In2UCl4F2 (C2/m) by r2SCAN+rVV10 => electron effective mass m* 29.00 mₑ
Ca2ScPd4Ga3 (P-4m2, no. 115) by r²SCAN => NN Pd–Ga separation 2.51 Å, NN Sc–Pd separation 2.67 Å, NN Ca–Ga separation 3.19 Å
AgGaAl2 (C2/c, no. 15) by r²SCAN => Ag 4d projected DOS at the Fermi level (states/eV per Ag atom) 0.071, Ga 4s projected DOS at the Fermi level (states/eV per Ga atom) 0.12, Ga 4p projected DOS at the Fermi level (states/eV per Ga atom) 0.31, Al 3p projected DOS at the Fermi level (states/eV per Al atom) 0.22
ScNb2Co9 (R-3m, no. 166) by r²SCAN => electronic density of states at the Fermi level N(E_F) 1.02 per eV per atom
AgInSeS (Cc) by r2SCAN+rVV10 => electron effective mass m* 0.11 mₑ
AgCuHgSiS4 (I-4, no. 82), lithium replacing mercury (Li_Hg), at the chemical potential limit most favorable to the defect by r2SCAN with HSE06 band edges => defect formation energy of the 0 charge state for E_F at the valence band edge 0.92 eV, defect formation energy of the -1 charge state for E_F at the valence band edge 0.98 eV
Co5B2P (I4/mcm, no. 140) by r2SCAN+SOC => local orbital moment on P for spin quantisation along the c axis 0.002 μB, m_orb(P) for M ∥ a 0.001 μB
Ti4Mn2CoSn (R-3m, no. 166) by r²SCAN => average formation energy E_f for a vacancy set 0.92 eV
Sr3Cr2O8 (C2) by HSE => calculated minimum vertical gap between the valence and conduction bands 2.34 eV
TaFe2Rh (I4/mmm) by PBEsol+DMFT => calculated E_g 0.00 eV
Sr2CeTa2N6 (I4/mmm) by r²SCAN => electron effective mass m* 3.10 mₑ
FeNi6 (R-3, no. 148) by GAM => near-Fermi-level density of states (DOS, window half-width ≈ 0.2 eV) 1.239 states/eV per atom, spin polarisation in the vicinity of the Fermi level -76.08 %, maximum local spin moment 3.023 μB